DFT results

YLa₃Ba₄Te₈ (R3̄m, no. 166) by r²SCAN+rVV10 => energy above the hull (EAH) 32 meV/atom, cohesive energy per atom 4.79 eV/atom, DOS(EF) 0.48 per eV per atom, unenhanced Sommerfeld coefficient γ 18.1 mJ/(mol K²), crystal density 5.83 g/cm³, E_form (SOC) -1.906 eV/atom
AgCuNi₁₂Zn₂ (Cmmm, no. 65), (001)-plane biaxial strain: -2.25%, cell clamped out of plane by PBEsol+DMFT => Sommerfeld constant 157.78 mJ/(mol K²)
Al₄Ni₂CoFeIr₄Zr₄ (I4̄2m, no. 121) by PBEsol+DMFT => Sommerfeld constant 43.38 mJ/(mol K²)
LiNaSiF₆ (P312, no. 149) by r2SCAN meta-GGA => phonon contribution to the entropy (T = 50 K) 12.6 J/(mol K), phonon contribution to the entropy (T = 100 K) 44.1 J/(mol K), phonon contribution to the entropy (T = 200 K) 114.3 J/(mol K), phonon contribution to the entropy (T = 298 K) 174.6 J/(mol K), phonon contribution to the entropy (T = 600 K) 308.7 J/(mol K), phonon contribution to the entropy (T = 1000 K) 417.6 J/(mol K)
amorphous Ti–Te–O (9.7 at.% Ti, 23.7 at.% Te and 66.7 at.% O) by r²SCAN+rVV10 (remark: a learned potential made the glass) => phonon entropy at 300 K 2.66 k_B per atom, zero-point vibrational energy 65.3 meV/atom
Rh (R3̄m, no. 166) by PBEsol+DMFT => Sommerfeld constant 4.509 mJ/(mol K²); vs experiment: Rh (Fm-3m): Sommerfeld coefficient = 4.85 mJ/(mol K²) (from heat capacity above 10 K)
Ga₃La₃Si (Imm2, no. 44) by r2SCAN meta-GGA => energy above the hull (EAH) 25 meV/atom, cohesive energy per atom 4.34 eV/atom, DOS(EF) 0.63 per eV per atom, unenhanced Sommerfeld coefficient γ 10.36 mJ/(mol K²), crystal density 6.01 g/cm³
CaTm2S4 (Pnma) by r2SCAN meta-GGA => heat capacity Cv at 50 K 41.3 J/(mol K), heat capacity Cv at 100 K 98.7 J/(mol K), heat capacity Cv at 200 K 147.7 J/(mol K), heat capacity Cv at 298 K 161.0 J/(mol K), heat capacity Cv at 600 K 171.5 J/(mol K), heat capacity Cv at 1000 K 173.6 J/(mol K)
1T-VSe2 (P-3m1) by PBEsol+DMFT => Sommerfeld constant 12.009 mJ/(mol K²)
AgSrO₂ (P4/mmm, no. 123) by r2SCAN meta-GGA => third-law entropy at 298.15 K 114.64 J/(mol K)
Ag₃LaCa (Cmcm, no. 63) by r2SCAN meta-GGA => energy above the hull (EAH) 20 meV/atom, cohesive energy per atom 3.21 eV/atom, DOS(EF) 0.66 per eV per atom, unenhanced Sommerfeld coefficient γ 7.80 mJ/(mol K²), crystal density 6.50 g/cm³
CdRbCl₃ (Pnma, no. 62) by r²SCAN+rVV10 => phonon contribution to the entropy (T = 50 K) 32.5 J/(mol K), phonon contribution to the entropy (T = 100 K) 83.5 J/(mol K), phonon contribution to the entropy (T = 200 K) 156.0 J/(mol K), phonon contribution to the entropy (T = 298 K) 203.0 J/(mol K), phonon contribution to the entropy (T = 600 K) 288.5 J/(mol K), phonon contribution to the entropy (T = 1000 K) 352.0 J/(mol K)
C₃H₅NS₂ (P1̄, no. 2) by r²SCAN+rVV10 => heat capacity Cv at 50 K 35 J/(mol K), heat capacity Cv at 100 K 58 J/(mol K), heat capacity Cv at 200 K 84 J/(mol K), heat capacity Cv at 298 K 110 J/(mol K), heat capacity Cv at 600 K 173 J/(mol K), heat capacity Cv at 1000 K 214 J/(mol K)
PtNiFe₇Ta₃ (P3m1, no. 156) by r2SCAN meta-GGA => energy above the hull (EAH) 55 meV/atom, cohesive energy per atom 5.71 eV/atom, DOS(EF) 1.03 per eV per atom, unenhanced Sommerfeld coefficient γ 29.0 mJ/(mol K²), crystal density 12.55 g/cm³, E_form (SOC) -0.139 eV/atom
La3Ni2Zn2 (C2/m) by r2SCAN meta-GGA => energy above the hull (EAH) 11 meV/atom, cohesive energy per atom 3.75 eV/atom, DOS(EF) 0.94 per eV per atom, unenhanced Sommerfeld coefficient γ 15.54 mJ/(mol K²), crystal density 6.69 g/cm³
V₄CrMnO₁₂ (P1, no. 1) by r²SCAN+U => heat capacity Cv at 50 K 54 J/(mol K), heat capacity Cv at 100 K 142 J/(mol K), heat capacity Cv at 200 K 263 J/(mol K), heat capacity Cv at 298 K 329 J/(mol K), heat capacity Cv at 600 K 409 J/(mol K), heat capacity Cv at 1000 K 432 J/(mol K)
6H-AlCaSi by r2SCAN meta-GGA => energy above the hull (EAH) 0.0 meV/atom, cohesive energy per atom 3.89 eV/atom, DOS(EF) 0.32 per eV per atom, unenhanced Sommerfeld coefficient γ 2.28 mJ/(mol K²), crystal density 2.36 g/cm³
TaZrMo4 (F-43m) by PBEsol+DMFT => Sommerfeld constant 9.150 mJ/(mol K²)
MnP-type PdGe (Pnma) by r2SCAN meta-GGA => specific heat capacity at 300 K 0.274 kJ/(kg K), electronic specific heat Cel 0.4 J/(mol K)
Ga₃Au₂Y (C2/m, no. 12) by r2SCAN meta-GGA => energy above the hull (EAH) 40 meV/atom, cohesive energy per atom 3.79 eV/atom, DOS(EF) 0.35 per eV per atom, unenhanced Sommerfeld coefficient γ 4.92 mJ/(mol K²), crystal density 10 g/cm³, E_form (SOC) -0.571 eV/atom
antiperovskite Mn₄N by r2SCAN meta-GGA => energy above the hull (EAH) 0.0 meV/atom, cohesive energy per atom 3.85 eV/atom, DOS(EF) 0.44 per eV per atom, unenhanced Sommerfeld coefficient γ 5.20 mJ/(mol K²), crystal density 6.19 g/cm³; vs experiment: density = 6.76 g/cm³ (X-ray)
NbFeSr₄O₈ (Cmmm, no. 65) by r²SCAN+U => phonon contribution to the entropy (T = 50 K) 28 J/(mol K), phonon contribution to the entropy (T = 100 K) 101 J/(mol K), phonon contribution to the entropy (T = 200 K) 239 J/(mol K), phonon contribution to the entropy (T = 298 K) 347 J/(mol K), phonon contribution to the entropy (T = 600 K) 567 J/(mol K), phonon contribution to the entropy (T = 1000 K) 739 J/(mol K)
MgScY₂ (P4mm, no. 99) by r2SCAN meta-GGA => energy above the hull (EAH) 53 meV/atom, cohesive energy per atom 3.50 eV/atom, DOS(EF) 1.03 per eV per atom, unenhanced Sommerfeld coefficient γ 9.72 mJ/(mol K²), crystal density 3.59 g/cm³
Pd₂PTe₂ (P6₃/mmc, no. 194) by r²SCAN+rVV10 => energy above the hull (EAH) 165 meV/atom, cohesive energy per atom 3.73 eV/atom, DOS(EF) 0.51 per eV per atom, unenhanced Sommerfeld coefficient γ 6.05 mJ/(mol K²), crystal density 7.98 g/cm³, E_form (SOC) -0.241 eV/atom
amorphous GaGeSe (atomic ratio Ga:Ge:Se = 26:12:62) by r²SCAN+rVV10 (remark: a learned potential made the glass) => phonon entropy at 300 K 4.62 k_B per atom, zero-point vibrational energy 28.5 meV/atom
VCoSi (R-3m), (11-20) surface, 3.7 Å film by PBEsol+DMFT (remark: doubtful: the result may owe much to the strain of another method's geometry) => Sommerfeld constant 7.077 mJ/(mol K²)
PdNb₄Ta₅ (P4/mmm, no. 123) by r2SCAN meta-GGA => energy above the hull (EAH) 47 meV/atom, cohesive energy per atom 7.01 eV/atom, DOS(EF) 1.03 per eV per atom, unenhanced Sommerfeld coefficient γ 24.2 mJ/(mol K²), crystal density 12.97 g/cm³, E_form (SOC) -0.054 eV/atom
Zr2SeS3 (Pmn21) by r²SCAN+rVV10 => phonon contribution to the entropy (T = 50 K) 18.0 J/(mol K), phonon contribution to the entropy (T = 100 K) 56.4 J/(mol K), phonon contribution to the entropy (T = 200 K) 128.4 J/(mol K), phonon contribution to the entropy (T = 298 K) 180.6 J/(mol K), phonon contribution to the entropy (T = 600 K) 280.2 J/(mol K), phonon contribution to the entropy (T = 1000 K) 355.8 J/(mol K)
AuAg (Pmmn, no. 59) by r2SCAN meta-GGA => energy above the hull (EAH) 26 meV/atom, cohesive energy per atom 3.20 eV/atom, DOS(EF) 0.27 per eV per atom, unenhanced Sommerfeld coefficient γ 1.28 mJ/(mol K²), crystal density 14.53 g/cm³, E_form (SOC) -0.050 eV/atom; vs experiment: Ag0.5Au0.5 (alloy, Fm-3m): formation enthalpy = -0.95 kcal/mol (solid solution)
Ag₃K₄CsF₁₂ (Im3̄, no. 204) by r2SCAN meta-GGA => energy above the hull (EAH) 48 meV/atom, cohesive energy per atom 3.32 eV/atom, DOS(EF) 0.75 per eV per atom, unenhanced Sommerfeld coefficient γ 35.4 mJ/(mol K²), crystal density 3.67 g/cm³
Ni2CuAl5 (P2) by PBEsol+DMFT => Sommerfeld constant 6.424 mJ/(mol K²)
Ag₂La₂GeSi (P6̄m2, no. 187) by r2SCAN meta-GGA => energy above the hull (EAH) 4 meV/atom, cohesive energy per atom 4.36 eV/atom, DOS(EF) 0.13 per eV per atom, unenhanced Sommerfeld coefficient γ 1.86 mJ/(mol K²), crystal density 6.87 g/cm³